At the DFT (r2SCAN) level, Zr3C2 [P-3m1] shows a volume of the conventional unit cell of 78.75 Å³ and a number of formula units Z of 1.

At the PET-MAD-S 1.6+D3(BJ) (machine-learned potential) level, tetragonal Sc4AlN5 [I4/mmm] shows a volume of the conventional unit cell of 212.2 Å³ and a number of formula units Z of 2.

At the DFT (r2SCAN) level, orthorhombic Ba2PtCu [Amm2] shows a volume of the conventional unit cell (8 atoms) of 246.0 Å³.

At the DFT (r2SCAN) level, orthorhombic BaCd2 [Imma] shows a volume of the conventional unit cell (Z = 4) of 382.1 Å³ and a volume per atom of 31.84 Å³.

According to r2SCAN+rVV10, trigonal BiGeRuO6 [P312] has a volume of the conventional unit cell (9 atoms) of 110.0 Å³.

At the PET-OMat-S (machine-learned potential) level, rhombohedral ordered Ga0.5Al0.5N [R-3m] shows a volume of the conventional unit cell (hexagonal axes) of 108.9 Å³ and a number of atoms in the cell of 12.

At the MACE-MPA-0 (machine-learned potential) level, monoclinic Fe2CuCo2Pt4 [C2/m] shows a volume of the conventional unit cell (Z = 2) of 245.5 Å³.

At the DFT (r2SCAN) level, tetragonal YRuSbO [P4/nmm] shows a volume of the conventional unit cell (Z = 2) of 146.7 Å³ and a volume per atom of 18.34 Å³.

At the DFT (r2SCAN) level, tetragonal CaCuSi3 [I4mm] shows a volume of the conventional unit cell (Z = 2) of 168.2 Å³.

At the MS2 level, Al3As2Sb [I-4m2] shows a volume of the conventional unit cell of 299.4 Å³, a number of formula units Z of 2 and a volume per atom of 24.95 Å³.

At the hybrid DFT (HSE06) level, CdIrNiPb [F-43m] shows a volume of the conventional unit cell of 268.0 Å³ and a number of formula units Z of 4.

According to DFT-PBE, monoclinic NiCoB2 [P21/m] has a volume of the conventional unit cell of 63.45 Å³, a number of formula units Z of 2 and a volume per atom of 7.932 Å³.

According to HSE06+D3, orthorhombic RbAuCO3 [Pmma] has a volume of the conventional unit cell of 192.7 Å³ and a number of atoms in the cell of 12.

At the revPBE level, diamond-cubic germanium [Fd-3m] shows a volume of the conventional unit cell (8 atoms) of 194.7 Å³.

According to r2SCAN+rVV10, orthorhombic SrY2ZnO5 [Pna21] has a volume of the conventional unit cell of 477.7 Å³, a number of formula units Z of 4 and a volume per atom of 13.27 Å³.

At the rev-vdW-DF2 level, monoclinic VPtS4 [P2/m] shows a volume of the conventional unit cell of 108.4 Å³ and a number of formula units Z of 1.